{"formula": "HgCd₂S₃", "sg": "Cmc2₁", "xc": "r²SCAN+rVV10 and r²SCAN", "single-crystal elastic constant C11 [GPa]": 83.2, "single-crystal elastic constant C12 [GPa]": 55.1, "single-crystal elastic constant C13 [GPa]": 48.0, "single-crystal elastic constant C22 [GPa]": 83.4, "single-crystal elastic constant C23 [GPa]": 48.3, "single-crystal elastic constant C33 [GPa]": 94.4}
{"formula": "SrCoSn₃", "sg": "I4mm", "xc": "r²SCAN", "single-crystal elastic constant C11 [GPa]": 105, "single-crystal elastic constant C12 [GPa]": 45.4, "single-crystal elastic constant C13 [GPa]": 50.4, "single-crystal elastic constant C33 [GPa]": 107, "single-crystal elastic constant C44 [GPa]": 25.5, "single-crystal elastic constant C66 [GPa]": 38.8}